Formula & Space group & Theory & Result \\
\hline
GaLuO$_{3}$ & R3c, no. 161 & HSE & magnetic moment 0.00 μB/formula unit \\
InNaCl$_{2}$ & R$\bar{3}$m, no. 166 & r2SCAN+rVV10 & magnetic moment 0.00 μB per formula unit \\